PBE+D3 predicts that ordered Cs0.75K0.25Br [Pm-3m, no. 221] (remark: doubtful: it includes the strain energy of another functional's geometry) has an energy of mixing from KBr and CsBr in the Fm-3m structure of 21.98 meV/atom.